First-principles data

Compound & Symmetry & Theory & Volume [Å³/atom] \\
\hline
orthorhombic TlCu2SbS4 & C2221, no. 20 & HSE06 & 22.1 \\